Calculated properties

RuLaBa2O6 (R-3) by LDA (remark: not the ground state) => calculated electronic band gap 0.00 eV